1. α-Zn3P2 [P42/nmc], +1.6% biaxial strain in the (001) plane: GGA-PBE strain perpendicular to the (001) plane -1.627 %
2. β-cristobalite SiO2 [I-42d, #122], (001) plane strained biaxially by -1%: GGA-PBEsol strain perpendicular to the (001) plane 0.354 %